Calculated properties

FeNiSi4 in P4/mmm by r²SCAN -> total spin moment 0.00 μB per formula unit
F6MnZn in R-3 by MVS -> total spin moment 3.00 μB per formula unit